DFT results

Within r2SCAN linear response, mean field, TcWK2O6 (space group P4/mmm, No. 123) (transition: Néel) is found to have a linear-response MFA antiferromagnetic transition temperature T_N of 1232 K. FeMnBaOSe2 (space group P21/m, No. 11) (transition: Néel) was studied in r2SCAN linear response, mean field, where its linear-response MFA antiferromagnetic transition temperature T_N equals 751 K. Mn2Pt5Zn (space group P4/mmm) (transition: Néel) was studied in PBE linear response, mean field, where its linear-response MFA antiferromagnetic transition temperature T_N equals 983 K. Within r2SCAN linear response, mean field, TiCl3 (space group C2/m) is found to have a linear-response MFA antiferromagnetic transition temperature T_N of 89 K.